DFT results

FeAsO4 [Pmn21] was studied in r2SCAN+U, where its effective mass of electrons along the crystallographic a axis equals 14 m_0 and its conduction-band effective mass along c equals 18 m_0. Al2 La6 Se14 Si1 [P3] was studied in r2SCAN+rVV10, where its m_n* parallel to the (001) plane equals 0.87 m_0 and its conduction-band effective mass along c equals 0.90 m_0. Within r2SCAN, O4 Se1 Tl1 [R32] is found to have a m_n* parallel to the (001) plane of 0.72 m_0 and a conduction-band effective mass along c of 0.89 m_0. Within r2SCAN+rVV10, NaTlNpTe3 [P21/m] is found to have a m_e* along b of 4.9 m_0 and an electron effective mass at 4° from the normal to the bc plane of 43 m_0. Hf1 K2 Li2 S4 [C2/m] was studied in r2SCAN, where its m_e* along b equals 0.26 m_0 and its conduction-band effective mass along c equals 0.80 m_0. Au1 Ba1 Sc1 Te3 [P21/m] was studied in r2SCAN+rVV10, where its electron effective mass at 8° from the normal to the bc plane equals 0.33 m_0, its m_e* along b equals 0.36 m_0 and its electron mass 8° off the c-axis equals 1.6 m_0. Within r2SCAN+rVV10, Br4 Pb1 Sr1 [C2/m] is found to have a m_e* along b of 0.30 m_0, an electron effective mass at 16° from the a axis of 0.95 m_0 and an electron m* at 16° relative to the a–b plane normal of 3.6 m_0. Within r2SCAN+U, SrCo2(PO4)2·2H2O [C2/m] is found to have a conduction-band effective mass along c of 44 m_0. Within r2SCAN+rVV10, C10H6Cl6HgN2 [P-4b2] is found to have a m_n* parallel to the (001) plane of 2.1 m_0 and a conduction-band effective mass along c of 2.5 m_0. Within r2SCAN+rVV10, C11H9NO2 [P-1] is found to have an electron effective mass along a direction 29° from [1−11] of 2.8 m_0, a conduction-band effective mass 17° off the ac-plane normal of 5.1 m_0 and an electron effective mass along a direction 11° from [10−1] of 9.2 m_0. Cl5 Cs2 Mn1 [I4mm] was studied in r2SCAN+U+rVV10, where its m_n* parallel to the (001) plane equals 2.5 m_0. Within r2SCAN, Cl1 N1 Th1 [P4/nmm] is found to have a m_n* parallel to the (001) plane of 0.63 m_0 and a conduction-band effective mass along c of 1.0 m_0. Na3Tl3SnCl8 [R-3m] was studied in r2SCAN+rVV10, where its m_n* parallel to the (001) plane equals 0.57 m_0 and its conduction-band effective mass along c equals 0.69 m_0. Rb2KTlI4 [P2/m] was studied in r2SCAN+rVV10, where its m_e* along b equals 0.33 m_0, its electron m* at 7° relative to the a–b plane normal equals 0.66 m_0 and its electron effective mass at 7° from the a axis equals 1.8 m_0. Within r2SCAN+rVV10, Ag1 Br5 Na4 [R-3m] is found to have a m_n* parallel to the (001) plane of 0.33 m_0 and a conduction-band effective mass along c of 0.69 m_0. CsSrSbBr6 [P312] was studied in r2SCAN+rVV10, where its m_n* parallel to the (001) plane equals 1.3 m_0 and its conduction-band effective mass along c equals 0.86 m_0.